According to r²SCAN+rVV10, monoclinic Ag2Al2S3Se (C2) has a formation enthalpy of -0.85 eV/atom.
At the r2SCAN meta-GGA level, tetragonal FeGa2S4 (I-4) shows a formation enthalpy of -0.74 eV/atom.
According to r2SCAN meta-GGA, LaRu2Zn2C (P4/mmm) has a formation enthalpy of -0.33 eV/atom.
At the r2SCAN meta-GGA level, tetragonal Ga5PdSc (P4/mmm) shows a formation enthalpy of -0.49 eV/atom.